Calculated properties

SrYAgSeTe₂ (space group Cmcm); GGA-PBEsol; hole mass (harmonic mean over directions): 0.270 m_e; shear modulus (Hill average): 26.39 GPa; Young's modulus (Hill average): 66.67 GPa; highest zone-centre vibration of the computed cell: 173.2 cm⁻¹; Poisson's ratio (Hill average): 0.263; longitudinal speed of sound in a polycrystal: 3.638 km/s
Nb₂W₂O₁₁ (space group R3̄m); GGA-PBEsol; hole mass (harmonic mean over directions): 2.359 m_e
BaLiBi (space group P6₃/mmc); GLLB-SC; hole mass (harmonic mean over directions): 0.201 m_e
K₂GeClBr₅ (space group I4mm); GGA-PBEsol (remark: doubtful); hole mass (harmonic mean over directions): 0.995 m_e
HfZr2S5Te (space group P1); GLLB-SC; hole mass (harmonic mean over directions): 0.440 m_e
BeCuGaS₃ (space group Cc); MS1 (remark: doubtful); hole mass (harmonic mean over directions): 0.837 m_e
BaWS₄ (space group I4₁/amd); vdW-DF3-opt1; hole mass (harmonic mean over directions): 2.254 m_e
GaBP₂ (space group P3m1); TASK; hole mass (harmonic mean over directions): 0.322 m_e